{"compound": "orthorhombic BaPdGa", "space_group": "No. 62", "method": "r2SCAN meta-GGA", "M_tot per f.u. [μ_B]": 0.00}